{"compound": "Y2Pt2O7", "space_group": "Fd-3m", "system": "at 300 K", "method": "r2SCAN", "phonon thermal conductivity [W m-1 K-1]": 21, "monoisotopic lattice thermal conductivity [W m-1 K-1]": 21, "phonon thermal conductivity for a grain size of 100 nm [W m-1 K-1]": 8.0, "thermal diffusivity due to phonons [mm²/s]": 8.2, "volumetric heat capacity at constant volume [MJ/(m³ K)]": 2.58, "mode-heat-capacity-weighted average anharmonic linewidth as a percentage of frequency": 1.3}
{"compound": "BaAu2SiSe3S", "space_group": "P1", "system": "at T = 300 K", "method": "r²SCAN+rVV10", "κ_lat (a axis) [W m-1 K-1]": 1.6, "κ_lat (b axis) [W m-1 K-1]": 0.92, "c-axis lattice thermal conductivity [W m-1 K-1]": 0.97}
{"compound": "barium yttrium aluminum oxide Ba2YAlO5", "space_group": "P2_1/c", "system": "at T = 600 K", "method": "r2SCAN", "phonon thermal conductivity [W m-1 K-1]": 1.3, "monoisotopic lattice thermal conductivity [W m-1 K-1]": 1.3, "phonon thermal conductivity for a grain size of 100 nm [W m-1 K-1]": 1.2, "thermal diffusivity due to phonons [mm²/s]": 0.52, "volumetric heat capacity at constant volume [MJ/(m³ K)]": 2.42, "mode-heat-capacity-weighted average anharmonic linewidth as a percentage of frequency": 7.7}
{"compound": "La2FeGeO6", "space_group": "P-1", "system": "at T = 300 K", "method": "r²SCAN+U", "κ_lat (a axis) [W m-1 K-1]": 2.6, "κ_lat (b axis) [W m-1 K-1]": 2.5, "c-axis lattice thermal conductivity [W m-1 K-1]": 2.3}
{"compound": "vacancy-ordered double perovskite Rb2TiCl6", "space_group": "Fm-3m", "system": "at 300 K", "method": "r²SCAN+rVV10", "phonon thermal conductivity [W m-1 K-1]": 0.72, "monoisotopic lattice thermal conductivity [W m-1 K-1]": 0.73, "phonon thermal conductivity for a grain size of 100 nm [W m-1 K-1]": 0.65, "thermal diffusivity due to phonons [mm²/s]": 0.49, "volumetric heat capacity at constant volume [MJ/(m³ K)]": 1.47, "mode-heat-capacity-weighted average anharmonic linewidth as a percentage of frequency": 7.0}
{"compound": "Sn2Se3 (tin sesquiselenide)", "space_group": "Cc", "system": "at T = 300 K", "method": "r²SCAN+rVV10", "phonon thermal conductivity [W m-1 K-1]": 0.62, "monoisotopic lattice thermal conductivity [W m-1 K-1]": 0.62, "phonon thermal conductivity for a grain size of 100 nm [W m-1 K-1]": 0.54, "thermal diffusivity due to phonons [mm²/s]": 0.48, "volumetric heat capacity at constant volume [MJ/(m³ K)]": 1.27, "mode-heat-capacity-weighted average anharmonic linewidth as a percentage of frequency": 3.8}
{"compound": "manganese scandium oxide MnScO3", "space_group": "P2_1/c", "system": "at T = 300 K", "method": "r²SCAN+U", "phonon thermal conductivity [W m-1 K-1]": 2.9, "monoisotopic lattice thermal conductivity [W m-1 K-1]": 2.9, "phonon thermal conductivity for a grain size of 100 nm [W m-1 K-1]": 2.7, "thermal diffusivity due to phonons [mm²/s]": 0.95, "volumetric heat capacity at constant volume [MJ/(m³ K)]": 3.00, "mode-heat-capacity-weighted average anharmonic linewidth as a percentage of frequency": 4.1}
{"compound": "α-aluminum orthoarsenate", "system": "at T = 300 K", "method": "r2SCAN", "phonon thermal conductivity [W m-1 K-1]": 4.5, "monoisotopic lattice thermal conductivity [W m-1 K-1]": 4.5, "phonon thermal conductivity for a grain size of 100 nm [W m-1 K-1]": 3.2, "thermal diffusivity due to phonons [mm²/s]": 2.2, "volumetric heat capacity at constant volume [MJ/(m³ K)]": 2.01, "mode-heat-capacity-weighted average anharmonic linewidth as a percentage of frequency": 1.9}
{"compound": "Li3BP2O8", "space_group": "P-1", "system": "at 300 K", "method": "r2SCAN", "phonon thermal conductivity [W m-1 K-1]": 3.3, "monoisotopic lattice thermal conductivity [W m-1 K-1]": 3.3, "phonon thermal conductivity for a grain size of 100 nm [W m-1 K-1]": 2.7, "thermal diffusivity due to phonons [mm²/s]": 1.3, "volumetric heat capacity at constant volume [MJ/(m³ K)]": 2.52, "mode-heat-capacity-weighted average anharmonic linewidth as a percentage of frequency": 3.6}
{"compound": "Cs2PdI2Br4", "space_group": "I4/mmm", "system": "at T = 300 K", "method": "r²SCAN+rVV10", "phonon thermal conductivity [W m-1 K-1]": 0.46, "monoisotopic lattice thermal conductivity [W m-1 K-1]": 0.46, "phonon thermal conductivity for a grain size of 100 nm [W m-1 K-1]": 0.43, "thermal diffusivity due to phonons [mm²/s]": 0.39, "volumetric heat capacity at constant volume [MJ/(m³ K)]": 1.16, "mode-heat-capacity-weighted average anharmonic linewidth as a percentage of frequency": 7.4}
{"compound": "beta-LiErO2", "system": "at T = 600 K", "method": "r2SCAN", "κ_lat (a axis) [W m-1 K-1]": 2.9, "κ_lat (b axis) [W m-1 K-1]": 3.0, "c-axis lattice thermal conductivity [W m-1 K-1]": 2.7}
{"compound": "isokite (CaMg(PO4)F)", "system": "at T = 300 K", "method": "r2SCAN", "phonon thermal conductivity [W m-1 K-1]": 2.1, "monoisotopic lattice thermal conductivity [W m-1 K-1]": 2.1, "phonon thermal conductivity for a grain size of 100 nm [W m-1 K-1]": 2.0, "thermal diffusivity due to phonons [mm²/s]": 0.84, "volumetric heat capacity at constant volume [MJ/(m³ K)]": 2.53, "mode-heat-capacity-weighted average anharmonic linewidth as a percentage of frequency": 7.0}
{"compound": "bismuth rhodium titanium oxide BiRhTiO6", "space_group": "P312", "system": "at T = 600 K", "method": "r2SCAN", "remark": "metallic, and in good metals electrons carry most of the heat; the lattice part leaves out scattering by electrons, so may be too high", "phonon thermal conductivity [W m-1 K-1]": 2.7, "monoisotopic lattice thermal conductivity [W m-1 K-1]": 2.7, "phonon thermal conductivity for a grain size of 100 nm [W m-1 K-1]": 2.2, "thermal diffusivity due to phonons [mm²/s]": 0.81, "volumetric heat capacity at constant volume [MJ/(m³ K)]": 3.29, "mode-heat-capacity-weighted average anharmonic linewidth as a percentage of frequency": 5.2}
{"compound": "hafnium titanium sulfide HfTi2S6", "space_group": "P-31m", "system": "at T = 300 K", "method": "r²SCAN+rVV10", "phonon thermal conductivity [W m-1 K-1]": 4.6, "monoisotopic lattice thermal conductivity [W m-1 K-1]": 4.6, "phonon thermal conductivity for a grain size of 100 nm [W m-1 K-1]": 2.5, "thermal diffusivity due to phonons [mm²/s]": 2.5, "volumetric heat capacity at constant volume [MJ/(m³ K)]": 1.82, "mode-heat-capacity-weighted average anharmonic linewidth as a percentage of frequency": 6.2}
{"compound": "MnSbSe2I", "space_group": "C2/m", "system": "at T = 300 K", "method": "r²SCAN+rVV10", "κ_lat (a axis) [W m-1 K-1]": 0.81, "κ_lat (b axis) [W m-1 K-1]": 1.6, "c-axis lattice thermal conductivity [W m-1 K-1]": 0.79}
{"compound": "ZnSc2GeO6", "space_group": "R3", "system": "at T = 600 K", "method": "r2SCAN", "κ_lat (a axis) [W m-1 K-1]": 2.9, "κ_lat (b axis) [W m-1 K-1]": 2.9, "c-axis lattice thermal conductivity [W m-1 K-1]": 3.0}
{"compound": "bismuth tantalum oxide BiTa7O19", "space_group": "P-6c2", "system": "at T = 300 K", "method": "r2SCAN", "phonon thermal conductivity [W m-1 K-1]": 1.6, "monoisotopic lattice thermal conductivity [W m-1 K-1]": 1.6, "phonon thermal conductivity for a grain size of 100 nm [W m-1 K-1]": 1.5, "thermal diffusivity due to phonons [mm²/s]": 0.63, "volumetric heat capacity at constant volume [MJ/(m³ K)]": 2.51}
{"compound": "Zn2Sc2O5", "space_group": "R3m", "system": "at 300 K", "method": "r2SCAN", "phonon thermal conductivity [W m-1 K-1]": 11, "monoisotopic lattice thermal conductivity [W m-1 K-1]": 11, "phonon thermal conductivity for a grain size of 100 nm [W m-1 K-1]": 7.2, "thermal diffusivity due to phonons [mm²/s]": 4.0, "volumetric heat capacity at constant volume [MJ/(m³ K)]": 2.68, "mode-heat-capacity-weighted average anharmonic linewidth as a percentage of frequency": 2.6}
{"compound": "rubidium sodium protactinium telluride Rb2NaPaTe4", "space_group": "P2/m", "system": "at T = 300 K", "method": "r²SCAN+rVV10", "phonon thermal conductivity [W m-1 K-1]": 1.1, "monoisotopic lattice thermal conductivity [W m-1 K-1]": 1.1, "phonon thermal conductivity for a grain size of 100 nm [W m-1 K-1]": 0.94, "thermal diffusivity due to phonons [mm²/s]": 1.1, "volumetric heat capacity at constant volume [MJ/(m³ K)]": 1.07, "mode-heat-capacity-weighted average anharmonic linewidth as a percentage of frequency": 3.0}
{"compound": "calcium metagermanate perovskite", "space_group": "Pnma", "system": "at T = 600 K", "method": "r2SCAN", "κ_lat (a axis) [W m-1 K-1]": 4.7, "κ_lat (b axis) [W m-1 K-1]": 4.9, "c-axis lattice thermal conductivity [W m-1 K-1]": 4.5}
{"compound": "Sc2S3 (discandium trisulfide)", "space_group": "Pnma", "system": "at T = 300 K", "method": "r2SCAN", "κ_lat (a axis) [W m-1 K-1]": 2.7, "κ_lat (b axis) [W m-1 K-1]": 1.9, "c-axis lattice thermal conductivity [W m-1 K-1]": 2.2}
{"compound": "strontium indium phosphide Sr3InP3", "space_group": "Pnma", "system": "at T = 600 K", "method": "r²SCAN+rVV10", "phonon thermal conductivity [W m-1 K-1]": 1.1, "monoisotopic lattice thermal conductivity [W m-1 K-1]": 1.1, "phonon thermal conductivity for a grain size of 100 nm [W m-1 K-1]": 0.94, "thermal diffusivity due to phonons [mm²/s]": 0.74, "volumetric heat capacity at constant volume [MJ/(m³ K)]": 1.49, "mode-heat-capacity-weighted average anharmonic linewidth as a percentage of frequency": 3.9}
{"compound": "NiZrTeO6", "space_group": "P-31c", "system": "at T = 600 K", "method": "r²SCAN+U", "phonon thermal conductivity [W m-1 K-1]": 2.4, "monoisotopic lattice thermal conductivity [W m-1 K-1]": 2.4, "phonon thermal conductivity for a grain size of 100 nm [W m-1 K-1]": 2.0, "thermal diffusivity due to phonons [mm²/s]": 0.73, "volumetric heat capacity at constant volume [MJ/(m³ K)]": 3.25, "mode-heat-capacity-weighted average anharmonic linewidth as a percentage of frequency": 4.8}
{"compound": "Ca2SiO4 (calcium orthosilicate)", "space_group": "P2_1/c", "system": "at T = 300 K", "method": "r2SCAN", "phonon thermal conductivity [W m-1 K-1]": 3.9, "monoisotopic lattice thermal conductivity [W m-1 K-1]": 3.9, "phonon thermal conductivity for a grain size of 100 nm [W m-1 K-1]": 3.0, "thermal diffusivity due to phonons [mm²/s]": 1.7, "volumetric heat capacity at constant volume [MJ/(m³ K)]": 2.23, "mode-heat-capacity-weighted average anharmonic linewidth as a percentage of frequency": 2.0}